Crystal, Symmetry, Method, Result
Mn3FeSi4, "R3, rhombohedral", DFT-r2SCAN, "volume of the conventional unit cell (hexagonal axes, Z = 3) 278.4 Å³"
CsLiHgSe2, I-4m2, r2SCAN+rVV10, volume of the conventional unit cell (10 atoms) 279.0 Å³
Ga4PAsSb2, "Pmm2, orthorhombic", DFT-PBEsol, volume of the conventional unit cell 198.3 Å³; number of formula units Z 1
Na2HgMnCl6, "R3, rhombohedral", DFT (LDA), volume of the conventional unit cell (hexagonal axes) 665.7 Å³; number of atoms in the cell 30
Ni2AgCu5, Pmm2, DFT-PBEsol, volume of the conventional unit cell 93.83 Å³; number of atoms in the cell 8; volume per atom 11.73 Å³
Dy6Ni16Si7, "Fm-3m, cubic", DFT-r2SCAN, volume of the conventional unit cell (116 atoms) 1587 Å³
Cs3RbMg4Bi4, "I4mm, tetragonal", DFT-PBEsol, volume of the conventional unit cell 885.4 Å³; number of atoms in the cell 24
La2FeAs4, P21, DFT-r2SCAN, volume of the conventional unit cell (14 atoms) 334.5 Å³
Ba2Cd2As2Se, "R-3m, rhombohedral", DFT-PBE, "volume of the conventional unit cell (hexagonal axes, 21 atoms) 643.0 Å³; volume per atom 30.62 Å³"
Ca2ZnSi, Amm2, DFT-r2SCAN, volume of the conventional unit cell (Z = 2) 201.6 Å³
ErMnSi, "Pnma, orthorhombic", DFT-r2SCAN, volume of the conventional unit cell 222.1 Å³; number of formula units Z 4
marcasite-type OsSb2, -, r2SCANh, volume of the conventional unit cell 128.6 Å³; number of atoms in the cell 6; volume per atom 21.43 Å³
V5Pb, "Cmmm, orthorhombic", PET-MAD-S 1.6 (machine-learned potential), volume of the conventional unit cell (12 atoms) 179.3 Å³; volume per atom 14.94 Å³
β-Ta2H, -, DFT-r2SCAN, volume of the conventional unit cell 77.34 Å³; number of formula units Z 2
Pd10AgAu, P4/mmm, DFT-r2SCAN, volume of the conventional unit cell (Z = 1) 183.7 Å³
Ca2SeH2, "I4/mmm, tetragonal", DFT-r2SCAN, volume of the conventional unit cell (10 atoms) 168.0 Å³; volume per atom 16.80 Å³